Cs2CdNp2Se6 (C2/m)
functional: hybrid DFT (HSE06)
computed smallest valence-to-conduction band separation at the same k-point: 2.36 eV

C9H10ClNO3S (P-1, no. 2)
functional: hybrid DFT (HSE06)
computed smallest valence-to-conduction band separation at the same k-point: 4.73 eV
computed SOC-corrected band gap: 4.72 eV

Ba3AgNb2O9 (C2/m, no. 12)
functional: hybrid DFT (HSE06)
computed smallest valence-to-conduction band separation at the same k-point: 2.26 eV

Mg3N2 (R-3c, no. 167), ISPIN = 1
functional: DFT (r2SCAN)
computed smallest valence-to-conduction band separation at the same k-point: 1.82 eV
lab value: Mg3N2 (anti-bixbyite, Ia-3): band gap = 2.8 eV